Boltzmann equation in r2SCAN+U predicts that PtVO4 in I4_1md (temperature: 300) (remark: without scattering by spins) has a mean lattice thermal conductivity in r2SCAN+U at 300 K of 26.5 W/(m K), a lattice thermal conductivity in its worst direction at 300 K by the Boltzmann equation in r2SCAN+U of 22.56 W/(m K) and a ratio of the best direction's lattice thermal conductivity to the worst's at 300 K by the Boltzmann equation in r2SCAN+U of 1.53.